{"compound": "PdNiSe₄", "space_group": "P2/m, no. 10", "method": "r2SCAN+rVV10", "principal EFG component V_zz at the Ni site [×10²¹ V/m²]": 0.88, "EFG asymmetry (Ni)": 0.94, "size of the Ni NMR quadrupolar coupling C_Q [MHz]": 3.44, "highest-frequency Ni NQR line [MHz]": 1.96}
{"compound": "CsHI4", "space_group": "P-1", "method": "r2SCAN+rVV10", "calculated smallest direct gap [eV]": 1.68, "calculated SOC-corrected band gap [eV]": 1.50}